{"formula": "BSe", "case": "sheet, two layers, turned 180°, Se over a hollow", "xc": "r2SCAN+D3(BJ)", "bilayer binding energy [J/m^2]": 0.274}